SrCoO3 (space group C2/c) was studied in r²SCAN+U, where its Co–O nearest-neighbor distance equals 1.83 Å and its Sr–O nearest-neighbor distance equals 2.58 Å.

PbBi2Fe2TiO9 (space group Cmm2) was studied in r²SCAN+U, where its Ti–O nearest-neighbor distance equals 1.74 Å, its Fe–O nearest-neighbor distance equals 1.84 Å, its Bi–O nearest-neighbor distance equals 2.25 Å and its Pb–O nearest-neighbor distance equals 2.45 Å.

CoFeCrO4 (space group Imma) was studied in r²SCAN+U, where its Fe–O nearest-neighbor distance equals 1.88 Å, its Cr–O nearest-neighbor distance equals 1.98 Å and its Co–O nearest-neighbor distance equals 2.06 Å.

Sr3ZnIn3 (space group C2/m) was studied in DFT-r2SCAN, where its Zn–In nearest-neighbor distance equals 2.76 Å, its first-neighbor distance r(In–In) equals 2.97 Å and its Sr–In nearest-neighbor distance equals 3.39 Å.

Within DFT-r2SCAN, Na$_{3}$LiCuTeO$_{6}$ (space group C2) is found to have a Te–O nearest-neighbor distance of 1.91 Å, a Cu–O nearest-neighbor distance of 2.02 Å, a Li–O nearest-neighbor distance of 2.08 Å and a Na–O nearest-neighbor distance of 2.27 Å.

Within DFT-r2SCAN, LaCo$_{2}$ (space group R3m) is found to have a first-neighbor distance r(Co–Co) of 2.47 Å and a La–Co nearest-neighbor distance of 2.93 Å.

hcp Tc was studied in DFT-r2SCAN, where its first-neighbor distance r(Tc–Tc) equals 2.70 Å.

Within DFT-r2SCAN, VMn2Ga5 (space group I4/mmm) is found to have a Mn–Ga nearest-neighbor distance of 2.59 Å and a V–Ga nearest-neighbor distance of 2.76 Å.

HoCuGe (space group P6$_{3}$mc) was studied in DFT-r2SCAN, where its Cu–Ge nearest-neighbor distance equals 2.47 Å and its Ho–Cu nearest-neighbor distance equals 2.89 Å.

Ca$_{5}$LaZn$_{6}$ (space group Cmmm) was studied in DFT-r2SCAN, where its Ca–Zn nearest-neighbor distance equals 3.14 Å and its La–Zn nearest-neighbor distance equals 3.16 Å.

Within r²SCAN+rVV10, Cu2CrS4 (space group I-42m) is found to have a Cr–S nearest-neighbor distance of 2.12 Å and a Cu–S nearest-neighbor distance of 2.25 Å.

Within r²SCAN+rVV10, K$_{3}$GdI$_{6}$ (space group C2) is found to have a Gd–I nearest-neighbor distance of 3.07 Å and a K–I nearest-neighbor distance of 3.44 Å.